First-principles data

When NbScMg$_2$O$_6$ (space group Fm-3m) is calculated with LAK (remark: doubtful), the orientationally averaged effective hole mass (harmonic average) is 1.589 m_e.
When AuAgK$_2$Te$_2$ (space group C2/m) is calculated with r²SCAN, the orientationally averaged effective hole mass (harmonic average) is 0.679 m_e.